DFT results

[r²SCAN+rVV10] Np2Cs2S5 (space group No. 64): site moments (Np) = 2.97 μB